Within an optimally tuned hybrid (PBE-based), Ca2CdSb2 [#62] is found to have a tuned short-range Fock exchange fraction α of 29.4 % and a Wannier function spread (tuning orbital) of 4.27 Å².